crystal & space group & method & result \\
\hline
(C16H17ONSe)(C16H17O2N) & P1 & r2SCAN+D4 & cell volume (Z = 1) 649.4 Å³; volume per atom 9.020 Å³ \\
AlIn$_2$P$_2$As & I4/mmm & PBEsol+D3(BJ) & cell volume 226.6 Å³; number of atoms in the cell 12; volume per atom 18.89 Å³ \\
chalcopyrite CdSiAs$_2$ & - & PET-OMAD-S (machine-learned potential) & cell volume (16 atoms) 379.8 Å³ \\
Ge$_3$ZnO$_4$ & Cmmm & MACE-MPA-0 (machine-learned potential) & cell volume 205.8 Å³; number of atoms in the cell 16 \\
Zr$_2$TiS$_5$Se & Cm & r2SCAN+D3(BJ) & cell volume 396.1 Å³; number of formula units Z 2 \\
CdSiO$_3$ & R$\bar{3}$ & r2SCAN+rVV10 & cell volume (hexagonal axes) 307.7 Å³; number of formula units Z 6 \\
W$_3$Ta$_4$ & R$\bar{3}$m & r2SCAN & cell volume (hexagonal axes) 355.3 Å³; number of formula units Z 3 \\
NaCl-type ZnTe & - & PBEsol+SOC & cell volume 181.7 Å³; number of formula units Z 4 \\
Ti$_2$La$_2$O$_7$ & C2/m & r2SCAN & cell volume 363.2 Å³; number of formula units Z 2 \\
Li2CdGeO4 & I-42m & HSEsol & cell volume 178.6 Å³; number of formula units Z 2 \\
CdBaOTe & P6$_3$mc & r2SCAN & cell volume (Z = 2) 227.4 Å³ \\
ZnAs2Te & R3m & BEEF-vdW & cell volume (hexagonal axes) 321.6 Å³; number of formula units Z 3 \\